Q: What does HSE06+D3(BJ) give for vanadyl molybdate (P4/n, tetragonal)?
A: The unit cell volume is 181.5 Å³, the number of formula units Z is 2 and the volume per atom is 12.97 Å³.

Q: What does DFT (r2SCAN) give for OsPr<sub>6</sub>O<sub>12</sub> (R-3, rhombohedral)?
A: The unit cell volume (hexagonal axes, Z = 3) is 887.5 Å³.

Q: What does DFT (r2SCAN) give for Ni<sub>9</sub>VTi<sub>2</sub> (P4/mmm, tetragonal)?
A: The unit cell volume is 135.4 Å³ and the number of atoms in the cell is 12.

Q: What does PET-OMat-S (machine-learned potential) give for Cd2Hg2Te3S (P1)?
A: The unit cell volume (8 atoms) is 271.2 Å³.

Q: What does hybrid DFT (HSE06) give for PdZr<sub>8</sub> (I4/mmm, tetragonal)?
A: The unit cell volume (18 atoms) is 392.5 Å³ and the volume per atom is 21.80 Å³.

Task: estimate the DFT (PBEsol) result for NdCd (Pm-3m).
Answer: unit cell volume 55.13 Å³ and number of atoms in the cell 2

Task: estimate the PET-OMAD-S (machine-learned potential) result for In<sub>2</sub>RhPd (Fm-3m, cubic).
Answer: unit cell volume (Z = 4) 266.2 Å³

Task: estimate the PET-OMat-S (machine-learned potential) result for AlInSb<sub>2</sub> (Ima2, orthorhombic).
Answer: unit cell volume 1063 Å³, number of formula units Z 8 and volume per atom 33.23 Å³

Task: estimate the PW91 result for LiInO (P4/mmm, tetragonal).
Answer: unit cell volume (Z = 1) 42.06 Å³ and volume per atom 14.02 Å³

Q: What does r2SCAN+rVV10 give for Bi<sub>4</sub>As<sub>2</sub>S<sub>3</sub> (P-3m1, trigonal)?
A: The unit cell volume is 237.5 Å³ and the number of atoms in the cell is 9.

Task: estimate the DFT (r2SCAN) result for PtGeTe (Pca2<sub>1</sub>, orthorhombic).
Answer: unit cell volume 250.5 Å³ and number of atoms in the cell 12

Task: estimate the DFT (PBEsol) result for PtScH (P4/mmm, tetragonal).
Answer: unit cell volume (3 atoms) 37.29 Å³ and volume per atom 12.43 Å³